[r2SCAN+rVV10] Ba2Ca2SbAsO (I4mm): average phonon frequency of the Ba atoms = 84 cm-1, average phonon frequency of the Ca atoms = 186 cm-1, average phonon frequency of the Sb atoms = 103 cm-1, average phonon frequency of the As atoms = 117 cm-1, average phonon frequency of the O atoms = 294 cm-1
[DFT (r2SCAN)] Zr2ON2 (#139): average phonon frequency of the Zr atoms = 241 cm-1, average phonon frequency of the O atoms = 356 cm-1, average phonon frequency of the N atoms = 523 cm-1
[r2SCAN+U] Ni4CaO8 (#166): average phonon frequency of the Ca atoms = 203 cm-1, average phonon frequency of the Ni atoms = 339 cm-1, average phonon frequency of the O atoms = 498 cm-1
[r2SCAN+rVV10] TiIn3Y3S8 (#166): centroid of the phonon DOS = 169 cm-1, θD (from mean phonon frequency) = 324 K, width of the largest phonon bandgap = 17 cm-1, zero-point energy = 31.4 meV/atom, constant-volume specific heat capacity at 298 K = 0.382 kJ/(kg K)
[DFT (r2SCAN)] AgBO2 (Cc): average phonon frequency of the Ag atoms = 104 cm-1, average phonon frequency of the B atoms = 894 cm-1, average phonon frequency of the O atoms = 521 cm-1
[r2SCAN+rVV10] C16H24AgKN4O12 (I4/m): average phonon frequency of the K atoms = 81 cm-1, average phonon frequency of the Ag atoms = 212 cm-1, average phonon frequency of the C atoms = 887 cm-1, average phonon frequency of the O atoms = 428 cm-1, average phonon frequency of the N atoms = 762 cm-1, average phonon frequency of the H atoms = 1660 cm-1
[r2SCAN+U] CrCoCuO4 (#91): average phonon frequency of the Cu atoms = 162 cm-1, average phonon frequency of the Co atoms = 340 cm-1, average phonon frequency of the Cr atoms = 321 cm-1, average phonon frequency of the O atoms = 504 cm-1
[DFT (r2SCAN)] Ag3Pt (#221): average phonon frequency of the Pt atoms = 92 cm-1, average phonon frequency of the Ag atoms = 122 cm-1
[DFT (r2SCAN)] Ni3B (Cmcm): average phonon frequency of the Ni atoms = 211 cm-1, average phonon frequency of the B atoms = 486 cm-1
[DFT (r2SCAN)] Mn2WSe4 (P1): centroid of the phonon DOS = 161 cm-1, θD (from mean phonon frequency) = 308 K, width of the largest phonon bandgap = 13 cm-1, zero-point energy = 29.9 meV/atom, constant-volume specific heat capacity at 298 K = 0.270 kJ/(kg K)
[r2SCAN+U] TiCr2O5 (#63): average phonon frequency of the Cr atoms = 320 cm-1, average phonon frequency of the Ti atoms = 323 cm-1, average phonon frequency of the O atoms = 473 cm-1
[r2SCAN+rVV10] MgAs2Te4 (#166): average phonon frequency of the Mg atoms = 189 cm-1, average phonon frequency of the As atoms = 112 cm-1, average phonon frequency of the Te atoms = 92 cm-1